Compound	Symmetry	Theory	Result
KCaP	Pnma	r²SCAN+rVV10	unit cell volume 336.2 Å³; number of atoms in the cell 12; volume per atom 28.02 Å³
BaHfInSi$_2$	Cmmm	PBE	unit cell volume (Z = 4) 490.4 Å³
LiPd$_2$Sn	Fm$\bar{3}$m	optB88-vdW	conventional cell volume 263.8 Å³; number of atoms in the cell 16
Fe2Ga9	I4/mmm	PBE	unit-cell volume 377.7 Å³; number of atoms in the cell 22
Mn$_2$NH	P4/mmm	r²SCAN	unit cell volume (Z = 1) 34.56 Å³
LiNbO$_3$	C2/m	r²SCAN	unit cell volume 241.3 Å³; number of formula units Z 4; volume per atom 12.07 Å³
Li$_5$Mn$_4$O$_{10}$	P1	r²SCAN+U	unit cell volume 167.2 Å³; number of atoms in the cell 19
Ti$_3$Si	P6$_3$/mmc	r²SCAN	cell volume V (Z = 2) 123.6 Å³
GeSi$_{13}$	Cm	PET-OMAD-S (machine-learned potential)	volume of the unit cell (28 atoms) 565.6 Å³
Mg$_2$Zn$_3$Se$_4$Te	Imm2	r²SCAN	unit cell volume (20 atoms) 505.7 Å³
CSi$_7$	Amm2	PET-OMat-S (machine-learned potential)	cell volume V (16 atoms) 281.4 Å³; volume per atom 17.59 Å³
InAl$_3$As$_4$	Pmmm	PBEsol	cell volume 154.8 Å³; number of formula units Z 1